Calculated properties

Crystal & Symmetry & Method & Remark & Calculated DD-RSH-CAM E$_{g}$(min. direct) − E$_{g}$(fundamental) [eV] \\
\hline
Mg$_{3}$InSb$_{3}$ & C222$_{1}$, No. 20 & DD-RSH-CAM with spin-orbit coupling & - & 0.00 \\
BiAsO$_{4}$ & I4$_{1}$/amd, No. 141 & DD-RSH-CAM with spin-orbit coupling & - & 0.06 \\
PbF$_{2}$ & P-3m1, No. 164 & DD-RSH-CAM with spin-orbit coupling & - & 1.20 \\
SrAlSiH & P3m1, No. 156 & DD-RSH-CAM with spin-orbit coupling & - & 0.59 \\
KBe$_{2}$H$_{5}$ & C2, No. 5 & DD-RSH-CAM & - & 0.79 \\
LiTl$_{2}$LuF$_{6}$ & Fm-3m, No. 225 & DD-RSH-CAM with spin-orbit coupling & - & 0.00 \\
Zn$_{3}$In$_{2}$S$_{6}$ & P3m1, No. 156 & DD-RSH-CAM with spin-orbit coupling & - & 0.00 \\
KSrBiF6 & P3 & DD-RSH-CAM with spin-orbit coupling & - & 0.24 \\
beta-GaS & - & DD-RSH-CAM with spin-orbit coupling & - & 0.57 \\
Tl$_{2}$Zn$_{3}$S$_{4}$ & P-4m2, No. 115 & DD-RSH-CAM with spin-orbit coupling & - & 0.42 \\
PbCO$_{3}$ & P2$_{1}$3, No. 198 & DD-RSH-CAM with spin-orbit coupling & - & 0.07 \\
PbAs$_{2}$O$_{6}$ & P-31m, No. 162 & DD-RSH-CAM with spin-orbit coupling & - & 0.36 \\
NaDyTi$_{2}$O$_{6}$ & Pmc2$_{1}$, No. 26 & DD-RSH-CAM & 4f levels left out & 0.06 \\
K$_{2}$MgCdBr$_{6}$ & P2$_{1}$/m, No. 11 & DD-RSH-CAM with spin-orbit coupling & - & 0.00 \\
Pb$_{4}$SCl$_{6}$ & Imm2, No. 44 & DD-RSH-CAM with spin-orbit coupling & - & 0.05 \\
Mg$_{2}$PI & R-3m, No. 166 & DD-RSH-CAM with spin-orbit coupling & - & 0.64 \\
Zn$_{3}$Te$_{2}$S & I-4m2, No. 119 & DD-RSH-CAM with spin-orbit coupling & - & 0.00 \\
Be4In3Al5S16 & P-4 & DD-RSH-CAM with spin-orbit coupling & - & 0.00 \\
NaAcPo$_{2}$ & R-3m, No. 166 & DD-RSH-CAM with spin-orbit coupling & - & 0.35 \\
Li$_{2}$P$_{2}$S$_{6}$ & C2/m, No. 12 & DD-RSH-CAM & - & 0.38 \\
KBr$_{2}$Cl & P2$_{1}$/m, No. 11 & DD-RSH-CAM with spin-orbit coupling & - & 0.04 \\
alpha-CdIn$_{2}$Se$_{4}$ & - & DD-RSH-CAM with spin-orbit coupling & - & 0.00 \\
CsAgBr$_{2}$ & Cmcm, No. 63 & DD-RSH-CAM with spin-orbit coupling & - & 0.40 \\
alpha-GeS & - & DD-RSH-CAM with spin-orbit coupling & - & 0.07 \\
CdGaAlTe$_{4}$ & I-4, No. 82 & DD-RSH-CAM with spin-orbit coupling & - & 0.18 \\
NaLi$_{2}$Sb & I-4m2, No. 119 & DD-RSH-CAM with spin-orbit coupling & - & 0.40 \\
In$_{2}$BrCl & Amm2, No. 38 & DD-RSH-CAM with spin-orbit coupling & - & 0.40 \\
cubic rubidium calcium magnesium iodide (Rb2CaMgI6) & Fm-3m, cubic & DD-RSH-CAM with spin-orbit coupling & - & 0.00 \\